First-principles data

Formula  Space group  Method  Result
rhombohedral Ni2ScSbO6  No. 146  r²SCAN+U  5p-projected electron count per Sb site in the occupied bands 1.0; DOS-weighted average of E − E_VBM over occupied Sb 5p states -5.07 eV; 2p-projected electron count per O site in the occupied bands 5.1; DOS-weighted average of E − E_VBM over occupied O 2p states -2.87 eV
orthorhombic La2Nb3C5  No. 59  r2SCAN meta-GGA  calculated band gap Eg 0.00 eV